Q: What does r²SCAN+rVV10 give for GdBrF2 [R-3m]?
A: The M_tot (monolayer) is 7 μB per formula unit, the layer thickness between outermost atomic planes is 7.33 angstrom, the relaxation strain of the exfoliated layer is 0.0 %, the interlayer distance in the bulk crystal is 10.46 angstrom and the shortest interlayer contact is 3.89 angstrom.

Task: estimate the r²SCAN and r²SCAN+rVV10 result for monoclinic KRe₂O₄F₇ [P2/c].
Answer: electronic dielectric constant 2.58, ε_ion 2.57, RI 1.61, birefringence 0.032, electronic zero-frequency reflectivity R(0) 0.054 and electronic polarizability volume 15.8 Å³ per formula unit

Q: What does r²SCAN give for hexagonal ScMgAg [P6̄2m]?
A: The magnetization M is 0.0 μ_B/atom.

Q: What does r²SCAN with HSE06 band edges give for a Cu interstitial defect (Cuᵢ) in B-tantalum pentoxide (remark: further charges may be stable)?
A: The number of unpaired electrons (q = +3) is 2, the number of unpaired electrons (q = +2) is 1 and the number of unpaired electrons (q = +1) is 0.00.

Task: estimate the DD-RSH-CAM result for Sn on As's site in orthorhombic SiAs2 [Pbam] (site 4h at 0.1 0.61 0.5) (remark: further charges may be stable).
Answer: (0/-1) level relative to the valence band maximum 0.62 eV and (0/-1) level's depth below the conduction band minimum 0.90 eV

Q: What does r²SCAN give for tetragonal EuIr₄In₂Ge₄ [I4̄2m] (remark: may be too low, without LO-TO splitting)?
A: The largest phonon frequency in the Brillouin zone is 314 cm-1.

Task: estimate the r²SCAN result for orthorhombic Nd₄O₄Se₃ [Amm2].
Answer: density of states effective mass for electrons 0.73 m_0, CB effective density of states at 300 K 1.6e+19 cm^-3, energy separation between the two lowest conduction bands 1.33 eV, hole mass 0.66 m_0, hole density-of-states effective mass 1.3 m_0 and effective valence band density of states (300 K) 3.7e+19 cm^-3

Q: What does r²SCAN give for SrRhAl3 [P4/nmm]?
A: The computed bandgap is 0.0 eV.